Computed values

PET-MAD-S 1.6 (machine-learned potential) run on Ag3 Pt1 (space group C2/m) finished: volume of the unit cell (8 atoms) = 133.9 Å³, volume per atom = 16.74 Å³
PBE run on Ba2 Hg1 O4 Zn1 (space group P4/mmm) finished: unit cell volume = 154.7 Å³, number of atoms in the cell = 8
r2SCAN+rVV10 run on Cr1 N5 P2 (space group P21/c) finished: unit-cell volume = 359.0 Å³, number of formula units Z = 4
PBEsol run on Mg1 Pd3 (space group I4/mmm) finished: volume of the conventional unit cell (8 atoms) = 119.7 Å³, volume per atom = 14.96 Å³
r2SCAN run on Mg2 O7 Sb2 (space group Fd-3m) finished: unit-cell volume (88 atoms) = 1021 Å³
PET-OMat-S (machine-learned potential) run on PtAl7 (space group Fm-3m) finished: unit-cell volume = 500.3 Å³, number of formula units Z = 4, volume per atom = 15.63 Å³
PET-OMat-S (machine-learned potential) run on Ta3 Te4 (space group C2/m) finished: unit cell volume (14 atoms) = 337.5 Å³
r2SCAN run on Ho3 Ru4 Si12 (space group Cmce) finished: unit-cell volume (Z = 4) = 1205 Å³